Calculated properties

LaZrNi$_{2}$P$_{2}$ in P-3m1
functional: DFT-r2SCAN
hull distance: 29 meV per atom
cohesive energy: 5.52 eV/atom
density of states at the Fermi level: 0.65 per eV per atom
band-structure Sommerfeld coefficient γ$_{band}$: 9.12 mJ/(mol K²)
ρ$_{calc}$: 6.71 g/cm^3

MgPdAgAu in F-43m
functional: DFT-r2SCAN
hull distance: 62 meV per atom
cohesive energy: 3.41 eV/atom
density of states at the Fermi level: 0.31 per eV per atom
band-structure Sommerfeld coefficient γ$_{band}$: 2.92 mJ/(mol K²)
ρ$_{calc}$: 10.87 g/cm^3
formation energy E$_{f}$ calculated with spin–orbit coupling (SOC): -0.386 eV/atom

CeZnIn in P63/mmc
functional: DFT-r2SCAN
hull distance: 37 meV per atom
cohesive energy: 3.12 eV/atom
density of states at the Fermi level: 0.38 per eV per atom
band-structure Sommerfeld coefficient γ$_{band}$: 2.70 mJ/(mol K²)
ρ$_{calc}$: 7.13 g/cm^3

Sr$_{3}$MgSn$_{3}$ in C2/m
functional: DFT-r2SCAN
hull distance: 26 meV per atom
cohesive energy: 3.12 eV/atom
density of states at the Fermi level: 0.23 per eV per atom
band-structure Sommerfeld coefficient γ$_{band}$: 3.78 mJ/(mol K²)
ρ$_{calc}$: 4.66 g/cm^3
formation energy E$_{f}$ calculated with spin–orbit coupling (SOC): -0.716 eV/atom

TiAl2 in Cmcm
functional: PBEsol+DMFT
Sommerfeld parameter γ: 6.393 mJ/(mol K²)

La$_{2}$Rh$_{2}$Ag in P4/mbm
functional: DFT-r2SCAN
hull distance: 54 meV per atom
cohesive energy: 4.92 eV/atom
density of states at the Fermi level: 0.60 per eV per atom
band-structure Sommerfeld coefficient γ$_{band}$: 7.10 mJ/(mol K²)
ρ$_{calc}$: 8.68 g/cm^3

Ba2SrSbO6 in Fm-3m
functional: DFT-r2SCAN
hull distance: 61 meV per atom
cohesive energy: 5.00 eV/atom
density of states at the Fermi level: 0.56 per eV per atom
band-structure Sommerfeld coefficient γ$_{band}$: 13.2 mJ/(mol K²)
ρ$_{calc}$: 5.85 g/cm^3
formation energy E$_{f}$ calculated with spin–orbit coupling (SOC): -2.450 eV/atom

Y$_{2}$O$_{2}$(O$_{2}$) in C2/m
functional: DFT-r2SCAN
isochoric heat capacity C$_{V}$ at T = 50 K: 12.6 J/(mol K)
isochoric heat capacity C$_{V}$ at T = 100 K: 44.4 J/(mol K)
isochoric heat capacity C$_{V}$ at T = 200 K: 94.2 J/(mol K)
isochoric heat capacity C$_{V}$ at T = 298 K: 117.6 J/(mol K)
isochoric heat capacity C$_{V}$ at T = 600 K: 139.8 J/(mol K)
isochoric heat capacity C$_{V}$ at T = 1000 K: 145.8 J/(mol K)

BaZnGa in P-6m2
functional: DFT-r2SCAN
hull distance: 46 meV per atom
cohesive energy: 2.49 eV/atom
density of states at the Fermi level: 0.71 per eV per atom
band-structure Sommerfeld coefficient γ$_{band}$: 5.01 mJ/(mol K²)
ρ$_{calc}$: 5.26 g/cm^3

Co in Fm-3m, -3% uniaxial strain parallel to [001]
functional: PBEsol+DMFT
Sommerfeld parameter γ: 11.74 mJ/(mol K²)
lab value: unstrained Co (hex, P63/mmc): Sommerfeld coefficient 4.7 mJ/(mol K²)

tavorite Fe(SO$_{4}$)F in C2/c
functional: r2SCAN+U
isochoric heat capacity C$_{V}$ at T = 50 K: 18.2 J/(mol K)
isochoric heat capacity C$_{V}$ at T = 100 K: 50.4 J/(mol K)
isochoric heat capacity C$_{V}$ at T = 200 K: 92.4 J/(mol K)
isochoric heat capacity C$_{V}$ at T = 298 K: 116.9 J/(mol K)
isochoric heat capacity C$_{V}$ at T = 600 K: 151.9 J/(mol K)
isochoric heat capacity C$_{V}$ at T = 1000 K: 165.2 J/(mol K)

Cu$_{3}$Zn$_{2}$ in Fdd2
functional: DFT-r2SCAN
hull distance: 16 meV per atom
cohesive energy: 3.01 eV/atom
density of states at the Fermi level: 0.22 per eV per atom
band-structure Sommerfeld coefficient γ$_{band}$: 2.55 mJ/(mol K²)
ρ$_{calc}$: 8.68 g/cm^3

Nb$_{3}$Sb$_{2}$Te$_{5}$ in I-43m
functional: DFT-r2SCAN
isochoric heat capacity C$_{V}$ at T = 50 K: 76 J/(mol K)
isochoric heat capacity C$_{V}$ at T = 100 K: 169 J/(mol K)
isochoric heat capacity C$_{V}$ at T = 200 K: 224 J/(mol K)
isochoric heat capacity C$_{V}$ at T = 298 K: 237 J/(mol K)
isochoric heat capacity C$_{V}$ at T = 600 K: 246 J/(mol K)
isochoric heat capacity C$_{V}$ at T = 1000 K: 248 J/(mol K)

Sc$_{2}$RuAl$_{3}$ in P6$_{3}$/mmc
functional: DFT-r2SCAN
hull distance: 0.0 meV per atom
cohesive energy: 4.89 eV/atom
density of states at the Fermi level: 0.63 per eV per atom
band-structure Sommerfeld coefficient γ$_{band}$: 8.94 mJ/(mol K²)
ρ$_{calc}$: 4.39 g/cm^3

K2BiF5 in Pnma
functional: DFT-r2SCAN
isochoric heat capacity C$_{V}$ at T = 50 K: 56.8 J/(mol K)
isochoric heat capacity C$_{V}$ at T = 100 K: 117.6 J/(mol K)
isochoric heat capacity C$_{V}$ at T = 200 K: 168.0 J/(mol K)
isochoric heat capacity C$_{V}$ at T = 298 K: 184.0 J/(mol K)
isochoric heat capacity C$_{V}$ at T = 600 K: 195.2 J/(mol K)
isochoric heat capacity C$_{V}$ at T = 1000 K: 198.4 J/(mol K)

SrRu$_{2}$Ge$_{3}$ in Cmcm
functional: DFT-r2SCAN
hull distance: 108 meV per atom
cohesive energy: 4.72 eV/atom
density of states at the Fermi level: 0.42 per eV per atom
band-structure Sommerfeld coefficient γ$_{band}$: 5.94 mJ/(mol K²)
ρ$_{calc}$: 7.61 g/cm^3

PrNiGe$_{3}$ in Cmmm
functional: DFT-r2SCAN
hull distance: 7 meV per atom
density of states at the Fermi level: 0.27 per eV per atom
band-structure Sommerfeld coefficient γ$_{band}$: 3.15 mJ/(mol K²)
ρ$_{calc}$: 7.33 g/cm^3

Sr$_{2}$Au$_{5}$Sb$_{3}$ in Ibam
functional: r2SCAN+rVV10
hull distance: 62 meV per atom
cohesive energy: 3.68 eV/atom
density of states at the Fermi level: 0.33 per eV per atom
band-structure Sommerfeld coefficient γ$_{band}$: 7.8 mJ/(mol K²)
ρ$_{calc}$: 10.42 g/cm^3
formation energy E$_{f}$ calculated with spin–orbit coupling (SOC): -0.548 eV/atom

ZrRhIn in P-62m
functional: a learned potential, harmonic, on a structure that the potential relaxed and DFT didn't
upper-to-lower edge frequency ratio of the lowest phonon band gap (machine-learning potential, 1 if no gap): 1
ZPE (MLIP): 26.4 meV per atom
vibrational contribution to the entropy at T = 298 K (ML potential): 110.7 J/(mol K)

Na2RuNbO6 in P21/c
functional: DFT-r2SCAN
hull distance: 10 meV per atom
cohesive energy: 5.26 eV/atom
density of states at the Fermi level: 0.03 per eV per atom
band-structure Sommerfeld coefficient γ$_{band}$: 0.6 mJ/(mol K²)
ρ$_{calc}$: 4.95 g/cm^3

Ba3Ru2OsO9 in R-3m
functional: DFT-r2SCAN
hull distance: 11 meV per atom
cohesive energy: 5.51 eV/atom
density of states at the Fermi level: 0.19 per eV per atom
band-structure Sommerfeld coefficient γ$_{band}$: 6.9 mJ/(mol K²)
ρ$_{calc}$: 7.52 g/cm^3
formation energy E$_{f}$ calculated with spin–orbit coupling (SOC): -2.020 eV/atom

Y$_{5}$AgZn$_{2}$ in I4/mcm
functional: DFT-r2SCAN
hull distance: 43 meV per atom
cohesive energy: 3.54 eV/atom
density of states at the Fermi level: 0.95 per eV per atom
band-structure Sommerfeld coefficient γ$_{band}$: 17.92 mJ/(mol K²)
ρ$_{calc}$: 5.45 g/cm^3

Sr$_{11}$Al$_{4}$Sn$_{3}$ in Fm-3m
functional: DFT-r2SCAN
hull distance: 11 meV per atom
cohesive energy: 2.92 eV/atom
density of states at the Fermi level: 0.23 per eV per atom
band-structure Sommerfeld coefficient γ$_{band}$: 9.9 mJ/(mol K²)
ρ$_{calc}$: 3.60 g/cm^3
formation energy E$_{f}$ calculated with spin–orbit coupling (SOC): -0.483 eV/atom

ZrIrIn in Pnma
functional: DFT-r2SCAN
hull distance: 24 meV per atom
cohesive energy: 5.78 eV/atom
density of states at the Fermi level: 0.48 per eV per atom
band-structure Sommerfeld coefficient γ$_{band}$: 3.42 mJ/(mol K²)
ρ$_{calc}$: 11.19 g/cm^3
formation energy E$_{f}$ calculated with spin–orbit coupling (SOC): -0.702 eV/atom